{"formula": "Cu2MgSiSeS3", "sg": "Cm, no. 8", "case": "Mg monovacancy, Δμ at the growth limit of lowest defect ΔHf", "xc": "r2SCAN with HSE06 band edges", "midgap formation energy [eV]": 0.40}
{"formula": "YScO3", "sg": "Pnma, no. 62", "case": "O monovacancy, 8d site (0.19, 0.57, 0.69), growth conditions most favorable to the defect", "xc": "r2SCAN with HSE06 band edges", "remark": "further charges may be stable", "midgap formation energy [eV]": -0.41}
{"formula": "Ru3Al2Si3", "sg": "P-1, no. 2", "case": "Ru monovacancy, Wyckoff position 2i (0.37, 0.03, 0.23), at the chemical potential limit that most favours the defect", "xc": "r2SCAN with HSE06 band edges", "midgap formation energy [eV]": 1.21}
{"formula": "double perovskite Sr2NdTaO6", "case": "O monovacancy, Wyckoff position 4e (0.18, 0.04, 0.27), at the chemical potential limit most favorable to the defect", "xc": "r2SCAN with HSE06 band edges", "remark": "further charges may be stable", "midgap formation energy [eV]": -0.87}